We ran DFT (r2SCAN) on trigonal Al2CaPSi (space group #156) and found that its unit-cell volume (5 atoms) is 101.6 Å³.

We ran r2SCAN+rVV10 on hexagonal BCaLiS3 (space group #190) and found that its unit-cell volume is 259.7 Å³, its number of formula units Z is 2 and its volume per atom is 21.64 Å³.

We ran DFT (r2SCAN) on rhombohedral As7In8N (space group #146) and found that its unit-cell volume (hexagonal axes) is 1167 Å³ and its number of formula units Z is 3.

When cubic RuTiVW (space group #216) is calculated with DFT (PBEsol), the unit-cell volume (16 atoms) is 227.3 Å³ and the volume per atom is 14.21 Å³.

When orthorhombic MoReSe8W2 (space group #25) is calculated with GFN1-xTB (tight binding) (remark: doubtful: it relaxed to a cell whose proportions differ from the given one's by over 8%), the unit-cell volume (Z = 1) is 228.5 Å³.

When rhombohedral Nb2Ru3Sn2 (space group #160) is calculated with hybrid DFT (HSE06), the unit-cell volume (hexagonal axes, 21 atoms) is 361.8 Å³.

We ran DFT (r2SCAN) on orthorhombic Ni2RhSe4 (space group #74) and found that its unit-cell volume is 510.7 Å³ and its number of formula units Z is 4.

When monoclinic AlGe4Pb2SnTi8 (space group #12) is calculated with HSE12 (remark: doubtful: it relaxed to a cell whose proportions differ from the given one's by over 8%), the unit-cell volume is 608.3 Å³ and the number of atoms in the cell is 32.

When orthorhombic AsBInSb (space group #25) is calculated with RPBE, the unit-cell volume is 96.68 Å³ and the number of atoms in the cell is 4.

We ran DFT (PBEsol) on monoclinic AgAl3CuIr (space group #10) and found that its unit-cell volume (Z = 1) is 100.6 Å³.

We ran MS1 on MgLa2GeO6 (space group C2/m) and found that its unit-cell volume (20 atoms) is 236.0 Å³ and its volume per atom is 11.80 Å³.

We ran PET-OMat-S (machine-learned potential) on IrB2 (space group Pmmn) and found that its unit-cell volume is 57.26 Å³ and its number of formula units Z is 2.

We ran DFT (r2SCAN) on Sr2SbTe (space group C2/m) and found that its unit-cell volume (Z = 4) is 584.2 Å³.

When Ba3Ga3N5 (space group C2/c) is calculated with DFT (r2SCAN), the unit-cell volume is 1533 Å³ and the number of atoms in the cell is 88.

We ran rev-vdW-DF2 on orthorhombic ClF2SnTl (space group #38) and found that its unit-cell volume is 253.5 Å³ and its number of formula units Z is 2.

When green phase BaCuO5Tm2 is calculated with revPBE, the unit-cell volume (Z = 4) is 499.3 Å³.

We ran MACE-MPA-0 (machine-learned potential) on orthorhombic OZnZr3 (space group #63) and found that its unit-cell volume is 343.7 Å³ and its number of formula units Z is 4.

We ran DFT (r2SCAN) on orthorhombic AlInO4Si (space group #33) and found that its unit-cell volume (Z = 4) is 424.8 Å³ and its volume per atom is 15.17 Å³.

We ran DFT (r2SCAN) on trigonal CaLi2Te2 (space group #164) and found that its unit-cell volume (5 atoms) is 133.7 Å³.

When tetragonal B16Cu15RhS32 (space group #81) is calculated with r2SCANh, the unit-cell volume (Z = 1) is 900.5 Å³.

We ran DFT (r2SCAN) on FrInTe2 (space group P63/mmc) and found that its unit-cell volume is 310.6 Å³ and its number of atoms in the cell is 8.

We ran PET-OMAD-S (machine-learned potential) on orthorhombic Ge6NbTa2 (space group #21) and found that its unit-cell volume (Z = 2) is 284.9 Å³.

We ran r2SCAN+rVV10 on lithiotantite (LiO8Ta3) and found that its unit-cell volume is 541.9 Å³ and its number of atoms in the cell is 48.

When rhombohedral AsCdGeP (space group #160) is calculated with SevenNet-l3i5 (machine-learned potential), the unit-cell volume (hexagonal axes) is 308.0 Å³, the number of atoms in the cell is 12 and the volume per atom is 25.66 Å³.